Zr4Co2NiZn in R-3m by SevenNet-l3i5 (machine-learned potential) => unit-cell volume (hexagonal axes) 403.5 Å³, number of atoms in the cell 24
BiSb2S5 in Ama2 by r²SCAN+rVV10 => unit-cell volume (128 atoms) 3242 Å³
rock-salt lanthanum monotelluride in Fm-3m by MS2 => unit-cell volume 265.5 Å³, number of atoms in the cell 8, volume per atom 33.19 Å³
moganite (SiO2) in C2/c by r2SCAN => unit-cell volume (Z = 12) 453.6 Å³
AlCl3 (aluminium trichloride) in C2/m by PET-MAD-S 1.6+D3(BJ) (machine-learned potential) => unit-cell volume 353.2 Å³, number of atoms in the cell 16
Ag2InGaSe4 in I-4 by r²SCAN+rVV10 => unit-cell volume 417.0 Å³, number of atoms in the cell 16, volume per atom 26.06 Å³
NaAlSn2F8 in P-1 by r2SCAN => unit-cell volume (12 atoms) 182.2 Å³
Zr5N6 in R-3m by PBEsol => unit-cell volume (hexagonal axes, Z = 3) 428.3 Å³
YIn3O6 in R3 by PBEsol => unit-cell volume (hexagonal axes, Z = 3) 394.5 Å³
SrFe2OS2 in Pmmn by r²SCAN+rVV10 => unit-cell volume (12 atoms) 220.9 Å³
Ag2GeS2Se in Cmc21 by PBEsol => unit-cell volume (Z = 4) 545.1 Å³, volume per atom 22.71 Å³
LaRh2B2C in I4/mmm by PBE => unit-cell volume 156.9 Å³, number of formula units Z 2
LaEuON in P4/mmm by r2SCAN => unit-cell volume (4 atoms) 69.36 Å³
TlInSSe in P4/mmm by PBE => unit-cell volume 101.4 Å³, number of formula units Z 1
Cu2AgIn in P4/mmm by PBEsol => unit-cell volume 60.07 Å³, number of formula units Z 1, volume per atom 15.02 Å³
Rb2MgCrF6 in Cmmm by r²SCAN+U => unit-cell volume 285.8 Å³, number of formula units Z 2